| crystal | symmetry | theory | remark | mixing energy relative to HfN and VN in the Fm3̄m structure [meV atom⁻¹] |
|---|---|---|---|---|
| VHf₃N₄ | No. 221 | RPA@PBEsol | not the ground state; doubtful: it includes the strain energy of another functional's geometry | -2.470 |